TiNbZrN3 (P-3m1, no. 164) | GGA-PBEsol | conventional cell volume (12 atoms): 125.9 Å³
beta-trisilicon tetranitride | non-SCC DFTB (tight binding) | conventional cell volume: 146.5 Å³ | number of atoms in the cell: 14 | volume per atom: 10.46 Å³
AlGa2N3 (P3m1, no. 156) | PET-MAD-S 1.6 (machine-learned potential) | conventional cell volume (12 atoms): 132.7 Å³ | volume per atom: 11.06 Å³
Sn2Ir (Fm-3m, no. 225) | GGA-PBEsol | conventional cell volume: 255.8 Å³ | number of atoms in the cell: 12
ScSr4O5 (P-1, no. 2) | r2SCAN meta-GGA | conventional cell volume (Z = 2): 310.8 Å³
U2YCs3Te6 (C2/m, no. 12) | r²SCAN+rVV10 | conventional cell volume (Z = 2): 973.9 Å³
YbCrTeO6 (P-31c) | r²SCAN+U | conventional cell volume (Z = 2): 216.4 Å³
ZrSc4Ag (P4/mmm, no. 123) | r2SCAN meta-GGA | conventional cell volume (Z = 1): 138.5 Å³